Task: estimate the r²SCAN result for VW2Ge6 [C2/m].
Answer: unit cell volume 267.5 Å³, number of formula units Z 2 and volume per atom 14.86 Å³

Task: estimate the r²SCAN result for TiMoSi [P4/nmm].
Answer: unit cell volume 92.57 Å³, number of formula units Z 2 and volume per atom 15.43 Å³